Task: estimate the AM05 result for Zr3VRu4 (space group Im-3m) (remark: doubtful: it includes the strain energy of another functional's geometry).
Answer: heat of formation -0.43 eV/atom

Task: estimate the r²SCAN+rVV10 result for Sr3AsBrCl2 (space group P4/mmm).
Answer: CBM effective mass 0.43 m_0

Q: What does HSE give for Mg2Cu3Bi (space group R-3m)?
A: The electronic DOS in a window of about ±0.2 eV centered on the Fermi energy is 0.282 states/eV per atom.

Task: estimate the r²SCAN result for La3Pd7Sb4 (space group C2/m).
Answer: La 5d partial density of states at the Fermi level per eV per La atom 0.42, La 4f partial density of states at the Fermi level per eV per La atom 0.072, Pd 4d partial density of states at the Fermi level per eV per Pd atom 0.33, Sb 5s partial density of states at the Fermi level per eV per Sb atom 0.032 and Sb 5p partial density of states at the Fermi level per eV per Sb atom 0.57

Task: estimate the G0W0 from r²SCAN result for Sn3SbTe2 (space group Immm) (start: r²SCAN).
Answer: τe at 2 eV (G₀W₀) 17.9 fs, G0W0 electron inelastic mean free path at 2 eV 20.2 nm, G0W0 hole lifetime at 2 eV 8.6 fs, hot-hole inelastic mean free path λh at 2 eV from one-shot GW 7.4 nm and G0W0 electron inelastic mean free path at 5 eV 2.7 nm

Q: What does r²SCAN shifted to the HSE06 gap give for Rb3TaF7 (space group Cm)?
A: The n∞ is 1.47, the electronic contribution to the dielectric constant is 2.16, the refractive index at a wavelength of 589 nm is 1.49, the long-wavelength Δn is 0.037, the birefringence value (Δn) at λ = 589 nm is 0.065 and the absorption threshold for vertical transitions at α = 1 μm⁻¹ is 2.95 eV.

Q: What does r²SCAN give for Nb3Mo3Si2 (space group R32)?
A: The resistivity × MFP, worst axis is 20.8 ×10⁻¹⁶ Ω m².

Q: What does r²SCAN give for V7Fe6 (space group R-3m)?
A: The bulk modulus is 182 GPa.

Task: estimate the r²SCAN+SOC result for the (001) surface of TiTa5W6 (space group Immm) (6.8 Å film).
Answer: γ_surf 3.11 J m-2

Task: estimate the r²SCAN result for CaMg3Pt (space group P21/m).
Answer: CIELAB lightness L* 88, a* (CIELAB colour) 1, b* 5 and chroma C* 5

Q: What does r²SCAN give for Sb-121 Moessbauer spectrometry of skutterudite NiSb3?
A: The Sb Mössbauer isomer shift with respect to InSb is -1.57 mm/s, the Sb quadrupole interaction eQV_zz is 4.40 mm/s, the EFG Vzz (Sb) is -10.0 ×10²¹ V/m² and the EFG asymmetry (Sb) is 0.85.

Task: estimate the r²SCAN result for SrPtIn (space group Pnma).
Answer: stiffness coefficient c44 42.8 GPa, stiffness coefficient c55 26.5 GPa and stiffness coefficient c66 26.8 GPa